Computed values

## potassium lutetium double phosphate (P21/m)
r2SCAN results
electron Fröhlich coupling constant: 3.15
stabilisation energy of the electron polaron: 165 meV
effective mass of the electron polaron: 0.96 m0
Fröhlich α (holes): 16.4
average longitudinal optical (LO) phonon energy: 50 meV